Crystal & Symmetry & Functional & Result \\
\hline
C$_8$H$_7$ClO$_2$S & P2$_1$/c & r²SCAN+rVV10 & calculated direct gap E$_g$^dir 3.17 eV \\
Na₃BiO(OH)₄·2H₂O & P1̄ & HSE06 & calculated direct gap E$_g$^dir 5.48 eV; calculated E$_g$ (with SOC) 5.06 eV; calculated minimum direct band gap with spin-orbit coupling 5.14 eV \\